Calculated properties

Crystal & Symmetry & Theory & Result \\
\hline
WSe3 & P4/mbm & PET-OMAD-S (machine-learned potential) & unit cell volume (16 atoms) 559.4 Å³ \\
InGaN2 & R3m & PET-OMat-S (machine-learned potential) & unit cell volume (hexagonal axes, 24 atoms) 333.8 Å³ \\
Fe7Pt8Ni & Cmmm & MACE-MPA-0 (machine-learned potential) & unit cell volume (Z = 2) 448.4 Å³; volume per atom 14.01 Å³ \\
Ti8C4N3 & C2/m & DFT-r2SCAN & unit cell volume (Z = 2) 313.5 Å³; volume per atom 10.45 Å³ \\
SrPbLaTaO6 & Cm & DFT-PBEsol & unit cell volume 301.7 Å³; number of formula units Z 2 \\
LaCaNi4In2 & P-6m2 & DFT-r2SCAN & unit cell volume (Z = 1) 159.2 Å³ \\
SrCuMg(PO4)2 & P-1 & r²SCAN+U & unit cell volume (Z = 2) 301.3 Å³ \\
marcasite-type NiSe2 & Pnnm & DFT-r2SCAN & unit cell volume 107.2 Å³; number of atoms in the cell 6 \\
YGaAl & P63/mmc & DFT-PBEsol & unit cell volume (Z = 4) 239.6 Å³; volume per atom 19.97 Å³ \\
2H-germanium & - & GFN1-xTB (tight binding) & unit cell volume 97.37 Å³; number of atoms in the cell 4 \\
RbAlS2 & P42/m & PET-OMat-S+D3(BJ) (machine-learned potential) & unit cell volume (Z = 2) 294.4 Å³; volume per atom 36.80 Å³ \\
AuAgIn4 & P4/mmm & DFT-PBEsol & unit cell volume 140.4 Å³; number of atoms in the cell 6; volume per atom 23.40 Å³ \\
NaCd2InSe2S2 & Fmm2 & r²SCAN+D4 & unit cell volume (Z = 4) 875.3 Å³ \\
SnSiC2 & P3m1 & DFT (LDA) & unit cell volume 50.39 Å³; number of formula units Z 1 \\
Hf7P3 & P63mc & DFT-r2SCAN & unit cell volume 371.3 Å³; number of formula units Z 2; volume per atom 18.57 Å³ \\
Zn2Ta2O7 & P-1 & DFT-r2SCAN & unit cell volume (Z = 1) 137.1 Å³ \\
MgSnO2 & P4/nmm & r²SCAN+rVV10 & unit cell volume (Z = 2) 135.9 Å³ \\
BiGeTe3 & P-31m & HSEsol & unit cell volume (Z = 2) 333.9 Å³; volume per atom 33.39 Å³ \\
Cu2CdGeS3Te & Cm & DFT-HSE06 & unit cell volume 353.0 Å³; number of formula units Z 2 \\
TlIn2Se4 & Fd-3m & DFT-r2SCAN & unit cell volume (Z = 8) 1624 Å³ \\
NiAs-type iron mononitride & P63/mmc & DFT-r2SCAN & unit cell volume (Z = 2) 34.68 Å³; volume per atom 8.670 Å³ \\
Pd6Te5S & R32 & PET-OMAD-S (machine-learned potential) & unit cell volume (hexagonal axes, 36 atoms) 731.2 Å³ \\
ScNiGa2 & Cmcm & DFT-r2SCAN & unit cell volume (16 atoms) 244.6 Å³ \\
ScAlAs2S8 & P-4 & PET-OMat-S (machine-learned potential) & unit cell volume (Z = 1) 322.8 Å³; volume per atom 26.90 Å³ \\
LaCoAl6 & P4/mmm & DFT-PBEsol & unit cell volume (Z = 1) 145.9 Å³ \\
Cd2Zn2Se3Te & P3m1 & PET-OMat-S (machine-learned potential) & unit cell volume 225.8 Å³; number of formula units Z 1; volume per atom 28.23 Å³ \\
LiAuBi & F-43m & DFT-r2SCAN & unit cell volume 279.2 Å³; number of formula units Z 4 \\
NaB5C & P4mm & DFT-r2SCAN & unit cell volume 66.92 Å³; number of formula units Z 1 \\
B2NP & P-6m2 & r²SCAN+rVV10 & unit cell volume 49.54 Å³; number of formula units Z 1 \\
Sr3ZnCuO5 & Imm2 & DFT-HSE06 & unit cell volume (20 atoms) 284.7 Å³ \\
Cu2CdSnO4 & P-3m1 & DFT-PBEsol & unit cell volume (8 atoms) 115.8 Å³; volume per atom 14.47 Å³ \\
Sr5Sn3 & I4/mcm & DFT-r2SCAN & unit cell volume (32 atoms) 1218 Å³; volume per atom 38.07 Å³ \\